According to LDA, rock-salt LiCl (No. 225) has a unit cell volume of 122.4 Å³ and a number of atoms in the cell of 8. At the GGA-PBE level, GaInN2 (No. 115) shows a unit cell volume of 55.81 Å³ and a number of formula units Z of 1. At the r²SCAN level, BaMg2P2 (No. 164) shows a unit cell volume of 126.1 Å³ and a number of atoms in the cell of 5. According to GGA-PBE, GaSc2InN4 (No. 1) has a unit cell volume of 227.0 Å³ and a number of formula units Z of 2.